Computed values

* W9Re (R-3m): DFT (r2SCAN) volume 15.8 Å³ per atom
* TiTe2 contact to monolayer BiOI: r²SCAN+rVV10 with HSE06 band edges (remark: this method failed a lab check: a barrier's change between two contacts, against spectra) hole barrier 1.84 eV
* BaMoO3(110) (Pm-3m)/La2O3(110) (Ia-3): r²SCAN+rVV10 (remark: this method failed a lab check: work of separation) work of separation 1.07 J/m²
* tetragonal Cu8Ag (I4/mmm): EAM (force field) lowest optical phonon at the zone centre (negative if imaginary) 99.56 cm⁻¹
* HfZrO4 (Pc), Au hopping between interstitial positions, ordered ferroelectric, 1- charge state: DFT (r2SCAN) (remark: In r2SCAN a form with the displaced host atom further from the guest, or the host further rearranged, lies up to 0.1 eV below the lowest compact form) migration barrier (along [1 0 0]) 1.19 eV, upper bound on the migration barrier (within the (0 1 0) plane) 1.25 eV, upper bound on the migration barrier (in all three dimensions) 2.35 eV
* HfPt5Ge (P4/mmm): DFT (r2SCAN) states at the Fermi level per eV per atom of its element (Hf 5d) 0.057, states at the Fermi level per eV per atom of its element (Pt 5d) 0.078, states at the Fermi level per eV per atom of its element (Ge 4s) 0.029, states at the Fermi level per eV per atom of its element (Ge 4p) 0.15
* monoclinic Ce2Ru3Ir3B4 (P2/m): DFT (r2SCAN) (remark: the magnetic order is undecided) net moment 0.13 μB per atom
* hexagonal VAl2 (P6/mmm): DFT (PBEsol) volume 14.4 Å³ per atom
* cubic PbNpF6 (Fm-3m): r²SCAN+U energy above hull 74 meV/atom, density 4.69 g/cm³
* monoclinic Cr4Zr3NbF24 (Pm): r²SCAN+U electrons per atom (filled shells, F 2p) 5.6, band centre from the valence band top (filled shells, F 2p) -6.67 eV
* hexagonal ErAgPb (P-62m): r²SCAN + SOC (remark: The undoped crystal's own electrons and holes change the coefficient by 10 μV/K or more up to 10²⁰ per cm³ at 300 K, up to 10²¹ at 600 K and up to 10²¹ at 900 K, and the second set's often at heavier doping and lower temperature too. Those values, of which some even have their sign reversed, hang on the overlap, and on giving electrons and holes the same relaxation time. r2SCAN can close a real gap. In the DFT code and without spin-orbit coupling, HSE06 gives these bands no gap) undoped Seebeck coefficient with scattering by density of states (300 K) -8 μV/K, undoped Seebeck coefficient with scattering by density of states (600 K) -14 μV/K, undoped Seebeck coefficient with scattering by density of states (900 K) -12 μV/K
* monoclinic CH8BLiN2O (C2/c): r²SCAN+rVV10 hole mass (along b) 9.4 m_e, hole mass (at 2° from [101]) 14 m_e, hole mass (at 8° from [10−1]) 27 m_e
* Cu(111) (Fm-3m)/CaF2(111) (Fm-3m): r²SCAN+rVV10 (remark: this method failed a lab check: work of separation) work of separation 0.435 J/m²
* cubic Hg4P6N12O (I-43m): DFT (PBEsol) volume 13.0 Å³ per atom
* rhombohedral Rb6BaSnNb6O21 (R3): DFT (r2SCAN) least principal strain coefficient in a field along the polar axis 7.1 pC/N, largest coupling of a shear thickness vibration 84.6 %, largest transverse coefficient e31,f of a clamped film 12.17 C/m², largest harvesting figure e31,f²/ε 119.2 GPa
* P-3m1 CaZn2P2(0001) on F-43m GaAs(111)A, fit 2: r²SCAN+rVV10 work of separation 0.952 J/m², shortest distance across 2.56 Å, interface dipole 0.0964 eV
* tetragonal BaPr2ZnO5 (I4/mcm): r²SCAN shifted to the HSE06 gap refractive index at 589 nm (across c) 2.08, refractive index at 589 nm (along c) 2.06
* amorphous Sn0.56In0.24Si0.12W0.08O1.96: r²SCAN+rVV10 (remark: a learned potential made the glass) mean Born charge (In) 3.38 e, mean Born charge (O) -2.02 e, mean Born charge (Si) 3.41 e, mean Born charge (Sn) 4.08 e, mean Born charge (W) 5.32 e
* AlB2-type HfB2 (P6/mmm): rev-vdW-DF2 energy of formation -1.04 eV per atom [experimental value: formation enthalpy -80 kcal/mol (298 K)]
* tetragonal Ti4PdZnGa10 (P4/mmm): DFT (r2SCAN) bulk modulus 119 GPa
* Co0.733Rh0.267Ga (Pm-3m), random solid solution: DFT (r2SCAN) mean sizes of spin moments in atomic spheres (Co) 0.87 μB, mean sizes of spin moments in atomic spheres (Rh) 0.07 μB
* monoclinic Sr3B6O11F2 (P21), V_Sr center, Wyckoff position 2a (0.44, 0.64, 0.47): r²SCAN with HSE06 band edges unpaired electrons (charge +1) 1, unpaired electrons (charge 0) 0.00, unpaired electrons (charge -1) 1, unpaired electrons (charge -2) 0.00
* triclinic Cs2LiPS4 (P-1): r²SCAN+rVV10 electron mass (at 12° from b) 0.65 m_e, electron mass (at 9° from c) 1.6 m_e, electron mass (at 8° from the normal to the bc plane) 5.2 m_e
* ScPd2Pb (Fm-3m): DFT (r2SCAN) wavelength (dip in reflectance) 480 nm, reflectance (dip in reflectance) 34 %
* trigonal WNiP8 (P-31c): DFT (r2SCAN) reflectance (450 nm) 47 %, reflectance (550 nm) 51 %, reflectance (633 nm) 52 %, reflectance (650 nm) 53 %
* orthorhombic RbKS (Pnma), hole carriers: HSE06 + SOC Seebeck coefficient at 600 K (doping 1e+18 per cm³) 798 μV/K, Seebeck coefficient at 600 K (doping 1e+19 per cm³) 599 μV/K, Seebeck coefficient at 600 K (doping 1e+20 per cm³) 402 μV/K, Seebeck coefficient at 600 K (doping 1e+21 per cm³) 215 μV/K
* K2Mg5In3 (I4/mmm): isotropic Eliashberg theory in r²SCAN superconducting temperature by isotropic Eliashberg theory 0.0 K
* orthorhombic CmP3O9 (C2221): DFT (r2SCAN) energy above hull 0.0 meV/atom, cohesive energy 5.71 eV/atom, density 4.62 g/cm³, net moment 0.00 μB per formula unit, formation energy with spin-orbit coupling -2.658 eV/atom
* YNi2(100) (Fd-3m)/CaCN2(01-12) (R-3m): r²SCAN+rVV10 shortest distance across 2.04 Å, interface dipole 1.56 eV
* trigonal ZrSn3S5Se3 (P3m1), N_S center (site 3 of 5), sublattice concentration 1/15: rVV10 substitution energy 1.74 eV
* AgCuPtO4 (C2/m), at 600 K: DFT (r2SCAN) lattice thermal conductivity 2.9 W/(m K), isotopically pure lattice thermal conductivity 3.0 W/(m K), lattice thermal conductivity in 100 nm grains 2.5 W/(m K), lattice thermal diffusivity 0.92 mm²/s, isochoric heat capacity 3.22 MJ/(m³ K), heat capacity weighted anharmonic linewidth percent of frequency 3.8
* tetragonal TaSe4(100) slab (P4/mcc), outermost layer Se, subsurface Se and Ta: DFT (r2SCAN) outer atoms move out from slab middle (Se) -0.06 Å